Crystal & Space group & Functional & Result \\
\hline
Be2 F3 Li3 O2 & P-3m1 & r²SCAN & unit cell volume (20 atoms) 148.4 Å³; volume per atom 7.420 Å³ \\
Cu1 Ir1 O4 & I41md & r²SCAN & unit cell volume 243.2 Å³; number of atoms in the cell 24 \\
As1 Cl2 Hf1 K1 & P-6m2 & GGA-PBE & unit cell volume 153.3 Å³; number of atoms in the cell 5; volume per atom 30.66 Å³ \\
Al1 Br1 O4 Sb2 & P4/mmm & GGA-PBEsol & unit cell volume 114.1 Å³; number of atoms in the cell 8 \\
N2 Si1 Zn1 & P-6m2 & rVV10 & unit cell volume (Z = 1) 49.05 Å³ \\
Co3 Ni1 Ti4 & Amm2 & r²SCAN & unit cell volume (16 atoms) 210.5 Å³ \\
half-Heusler TiPtGe & F-43m & MS2 & unit cell volume (12 atoms) 207.9 Å³ \\
Cl6 Cs1 Ti1 Tl1 & P3m1 & PET-MAD-S 1.6 (machine-learned potential) & unit cell volume 259.2 Å³; number of atoms in the cell 9; volume per atom 28.80 Å³ \\
CuV2S4 & Fd-3m & revTPSS & unit cell volume 939.7 Å³; number of atoms in the cell 56 \\
Al1 Dy4 Mg1 O12 Sc1 Zr1 & P-1 & r²SCAN+rVV10 & unit cell volume 230.8 Å³; number of formula units Z 1 \\
Ag5 Al1 S4 & P21 & r²SCAN+rVV10 & unit cell volume (20 atoms) 390.0 Å³; volume per atom 19.50 Å³ \\
Ac1 As1 Te1 & Pnma & r²SCAN+rVV10 & unit cell volume 372.7 Å³; number of atoms in the cell 12 \\
Re1 S1 Te1 & F-43m & GGA-PBEsol & unit cell volume 1009 Å³; number of formula units Z 16 \\
Co1 Ir1 Nb1 Ni1 & Pmmm & GGA-PBE & unit cell volume 53.03 Å³; number of atoms in the cell 4 \\
L12 Pt3Cu & Pm-3m & EAM (force field) & unit cell volume (4 atoms) 55.66 Å³ \\
Y2AsP & P4/mmm & r²SCAN & unit cell volume (4 atoms) 95.24 Å³; volume per atom 23.81 Å³ \\